Simulation summary

[r2SCAN+rVV10] Sn3GeTe4 in I-43m, #217: computed band gap E_g = 0.14 eV
[r2SCAN+U] Ce2HCl3 in C2/m, #12: convex hull distance ΔE_hull = 0.0 meV atom⁻¹, mass per unit volume = 4.16 g/cm³
[DFT (PBEsol)] α-zinc pyrovanadate, shear strain of +1.5% between the [010] and [100] directions: strain energy = 0.220 meV atom⁻¹, shear stress = 0.355 GPa
[r2SCAN meta-GGA] Ti4SiN2S in P-6m2, #187: V/N = 12.3 Å3/atom
[r2SCAN+D3(BJ)] As3PSe6 in Pm, #6, constrained to the As3PTe6 lattice: softest optical mode frequency at q = 0 (negative if unstable) = -100.6 cm⁻¹
[r2SCAN meta-GGA] rubidium iodate in R3m, #160: highest longitudinal-optic (LO) polar mode frequency = 807 cm⁻¹
[r2SCAN meta-GGA] Ba2ScTiS6 in R-3m: wavelength at the reflectance minimum = 480 nm, R at the reflectance dip = 22 %
[r2SCAN with HSE06 band edges] AgHg2AlS4 in I-42m, Nd on Hg's site (remark: 4f levels left out): (0/+) donor level above the valence band = 1.56 eV, (0/+) donor level below the conduction band = 0.01 eV
[r2SCAN meta-GGA] CaSbF5 in P2_1/c, #14: magnitude of the Sb quadrupole coupling constant = 385 MHz, position of the highest-frequency peak in the antimony NQR spectrum = 115 MHz
[r2SCAN meta-GGA] RaIrF6 in R-3m: m_e* = 35.00 m_0
[r2SCAN meta-GGA] InAlN2 in P3m1, #156, +0.5% biaxial strain parallel to (11-20): V/N = 13.0 Å3/atom
[r2SCAN+U] VO2Te in C2/m: unscreened Drude plasma energy = 5.67 eV, minimum unscreened ħω_p over polarizations = 1.44 eV, position of the lowest plasmon resonance = 10.57 eV, localised surface plasmon Q factor (−ε_1/ε_2) for 633 nm light = 1.1, fraction of incident sunlight absorbed by an opaque specimen = 38 %
[HSE06 hybrid DFT] NiPtAu2 in P4mm, #99: computed band gap E_g = 0.00 eV
[r2SCAN meta-GGA] LuPt2Be in Cmcm, #63: magnitude of the Be quadrupole coupling constant = 0.379 MHz, position of the highest-frequency peak in the beryllium NQR spectrum = 0.190 MHz
[HSE06 + spin-orbit coupling] SbSiSe3 in R-3, #148, electrons: maximum power factor divided by relaxation time at 300 K with a Seebeck coefficient magnitude of at least 100 μV/K = 2.0 ×10¹⁰ W/(m K² s)
[r2SCAN meta-GGA] ZnInF4 in P1, #1: largest linear electro-optic coefficient = 3.55 pm/V, largest product of the cubed refractive index and the Pockels coefficient = 23.9 pm/V, maximum electro-optic figure of merit n³r/ε (ε along the field) = 1.56 pm/V
[r2SCAN meta-GGA] Zr3WSSe7 in Pm, #6, constrained to the Mo3WSSe7 lattice: average DOS within approximately ±0.4 eV of the Fermi level = 0.435 states/eV per atom
[r2SCAN meta-GGA] Ir3Sn4 in R-3m, #166, 119Sn Mössbauer spectrum: mean isomer shift δ with respect to CaSnO3 or SnO2 = 1.65 mm/s
[HSE06 hybrid DFT] RbNpCl5 in C2/c: computed direct band gap = 3.28 eV
[r2SCAN+U] Sr2YFeO5 in Cmc2_1, #36, T = 600 K: κ_L along a = 3.0 W m⁻¹ K⁻¹, κ_ph ∥ b = 1.8 W m⁻¹ K⁻¹, κ_L,c = 1.4 W m⁻¹ K⁻¹
[r2SCAN+rVV10] Ba8AgBi5 in I-4, #82: average QTAIM charge of Ba = 1.23 e, average QTAIM charge of Ag = -0.89 e, average QTAIM charge of Bi = -1.79 e
[r2SCAN meta-GGA] HfNbN2 in P4/mmm: net magnetization = 0.00 μB per atom
[r2SCAN+rVV10] Mn6SiPo4 in I4/mmm, #139: mass per unit volume = 6.85 g/cm³, formation energy ΔE_cp relative to the most competing phases = 80 meV atom⁻¹, E_coh per atom = 3.48 eV per atom
[r2SCAN with HSE06 band edges] alpha-zinc metaphosphate, Zn vacancy (V_Zn), in the growth environment that most promotes this defect: E_f(q = +2, E_F = E_VBM) = 2.01 eV, E_f(q = -1, E_F = E_VBM) = 5.16 eV, E_f(q = -2, E_F = E_VBM) = 7.73 eV
[r2SCAN with HSE06 band edges] Si (100) contacted by TaPd3 (remark: this method failed its lab check): electron injection barrier = 0.46 eV, hole injection barrier = 0.66 eV
[r2SCAN+rVV10 with HSE06 band edges] P-3m1 TiS2(0001) on I-42d CuInSe2(101): valence band offset of the film with respect to the substrate = 0.406 eV, conduction band offset of the film with respect to the substrate = 0.279 eV
[DFT (PBEsol)] B8 magnesium telluride, +1.5% (0001) biaxial strain, out-of-plane dimension fixed: softest optical mode frequency at q = 0 (negative if unstable) = 90.07 cm⁻¹, average ε_∞ = 9.110, long-wavelength index of refraction (isotropic average) = 3.018, optical birefringence (extraordinary minus ordinary) = 0.022
[PET-OMAD-S (machine-learned potential)] Mg4SnSiO8 in P3m1, #156, under uniaxial strain of +1% in the [1-100] direction: V/N = 11.3 Å3/atom
[r2SCAN meta-GGA] NaBiHf2O6 in R3: softest optical mode frequency at q = 0 (negative if unstable) = 100.5 cm⁻¹, average ε_∞ = 4.614, long-wavelength index of refraction (isotropic average) = 2.148, optical birefringence (extraordinary minus ordinary) = -0.082
[r2SCAN+rVV10, against HSE06's band edges] MgZnSe2 in P-4m2, #115, Li on the Mg site (Li_Mg): deepest defect transition level, from the nearer of the VBM and CBM = 0.61 eV, energy of the defect's acceptor level (E_VBM = 0) = 0.61 eV
[r2SCAN meta-GGA] Mn2CoSi in Pmmm, #47: Co local moment = 1.40 Bohr magnetons, Si local moment = 0.04 Bohr magnetons
[r2SCAN meta-GGA] Ta6O in C2/m: V/N = 16.4 Å3/atom